DFT results

Compound & Symmetry & System & Method & Result \\
\hline
Hf1 Mo1 S6 V1 & P312, trigonal & - & rev-vdW-DF2 & mean atomic volume 18.5 A^3/atom \\
X1-LSO & - & lutetium interstitial (Lu$_\text{i}$), growth conditions giving the lowest defect formation energy & r2SCAN with HSE06 band edges & energy of defect formation with the Fermi level at the gap centre 3.55 eV \\
Al1 Rh3 & Pm$\bar{3}$m, cubic & same cell size and shape as Rh$_3$Ga & GGA-PBEsol & EPC constant λ 0.508; electronic MFP λ$_e$ (T = 300 K) 3.859 nm \\
C1 Ir1 Zr3 & Cmcm, orthorhombic & - & r2SCAN meta-GGA & absorptive part ε$_2$ of the interband dielectric function averaged from 800 to 2500 nm 40 \\
Ag1 Ni1 Pd6 & P4/mmm, tetragonal & neutral vacancy on the silver sublattice (V$_\text{Ag}$), periodic cell with 32 atoms & r2SCAN meta-GGA & DOS near E$_F$ (about ±0.4 eV) 1.079 states/eV per atom; spin polarization around the Fermi energy -41.43 %; net spin magnetic moment per cell 11.52 μB; highest spin moment of any atom 1.139 μB \\
Al2 Ca1 Cu5 & Immm, orthorhombic & - & r2SCAN meta-GGA & hyperbolic bandwidth 0.00 eV; absorptive part ε$_2$ of the interband dielectric function averaged from 800 to 2500 nm 46 \\
As3 Sc1 W1 & P$\bar{1}$, triclinic & - & r2SCAN+rVV10 & mean atomic volume 18.5 A^3/atom \\
Ag1 Ba1 Sn1 & P6$_3$/mmc, hexagonal & - & r2SCAN meta-GGA & imaginary part of the interband dielectric function at 3 eV 3.9; imaginary part of the interband dielectric function at 5 eV 5.2 \\
InHf3F15 & R-3c & at 600 K & r2SCAN meta-GGA & frequency ω at which the normalized cumulative κ$_L$ reaches 50% 65 cm⁻¹; frequency ω at which the normalized cumulative κ$_L$ reaches 90% 190 cm⁻¹ \\
Cl8 Co2 K3 Na1 & P$\bar{3}$m1, trigonal & - & r2SCAN+U+rVV10 & formation enthalpy -1.68 eV atom⁻¹ \\
Ag2 In1 Sc4 Zn1 & R$\bar{3}$m, rhombohedral & - & r2SCAN meta-GGA & EFG asymmetry parameter η at the In site 0.00; abs(C$_Q$) for In 13.1 MHz; highest NQR transition frequency for In 2.18 MHz \\
Al2 Co2 Nb1 Ru2 Ta1 & P$\bar{4}$m2, tetragonal & periodic 1/1 multilayer & optB88-vdW & calculated E$_{gap}$ 0.00 eV \\
magnesium oxide & - & aluminum–titanium defect pair (Al$_\text{Mg}$–Ti$_\text{Mg}$) & r2SCAN meta-GGA & lowest energy found at a separation of 4.21 Å relative to the nearest-neighbor pair (charge state +3) -0.10 eV \\
Cs3 O2 S2 V1 (100) & Imm2, orthorhombic & slab thickness = 9.8 Å & HISS & surface electron affinity 2.02 eV \\
Nb2 Rh1 Zr2 & I4/mmm, tetragonal & - & r2SCAN meta-GGA & Drude plasma frequency 4.6 eV; root mean square electron velocity on the Fermi surface 0.40 ×10⁶ m/s; electron–phonon coupling-weighted log-average phonon energy ħω_log 16 meV; root-mean-square phonon energy ħω_2 weighted by electron–phonon coupling 18 meV; Eliashberg function moment 2∫ω α²F(ω) dω 230 meV²; energy below which phonons contribute 50% of the EPC constant λ 18 meV \\
P4$_2$/mnm magnesium fluoride (100)/P3$_1$21 beryllium fluoride (10$\bar{1}$0) interface & - & - & r2SCAN+rVV10 with HSE06 band edges & VBO (MgF$_2$ − BeF$_2$) 0.186 eV; CBO (MgF$_2$ − BeF$_2$) -1.25 eV \\
Se4 Sn1 Te1 & C2/m, monoclinic & - & r2SCAN+rVV10 & ⟨V$_{Bader}$⟩(Sn) 17.0 Å^3; ⟨V$_{Bader}$⟩(Te) 21.8 Å^3; ⟨V$_{Bader}$⟩(Se) 31.0 Å^3 \\
Zn2GaSbO6 & R3 & - & r2SCAN meta-GGA & average QTAIM charge of Zn 1.36 e; average QTAIM charge of Ga 2.04 e; average QTAIM charge of Sb 3.06 e; average QTAIM charge of O -1.30 e \\
Mo1 O9 Sr3 Y2 & P$\bar{3}$m1, trigonal & same cell size and shape as Ba$_3$Y$_2$MoO$_9$ & r2SCAN meta-GGA & effective mass of electrons 0.93 mₑ \\
Rh2 Si2 Sr1 & Fddd, orthorhombic & - & r2SCAN meta-GGA & EFG tensor eigenvalue V$_{zz}$ for Si 5.99 ×10²¹ V/m²; EFG asymmetry parameter η at the Si site 0.64 \\
F8 Li1 Na1 Y2 & Cmcm, orthorhombic & - & HSE06 hybrid DFT & calculated min. direct gap 9.60 eV; calculated band-gap energy (incl. SOC) 9.59 eV \\
Al5P2BiSb2 & R3m & - & r2SCAN meta-GGA & crystal density 4.126 g/cc; average nearest-neighbor distance ⟨d$_{NN}$⟩ 2.514 angstrom; length of lattice vector a 4.189 angstrom; length of lattice vector c 51.59 angstrom; avg. 1NN shell distance (Al site) 2.567 angstrom \\
Co2 Ga5 La1 & Immm, orthorhombic & - & SevenNet-l3i5 (machine-learned potential) & formation enthalpy -0.47 eV atom⁻¹ \\
YGaMoO6 & P21 & - & r2SCAN meta-GGA & mean atomic volume 13.4 A^3/atom \\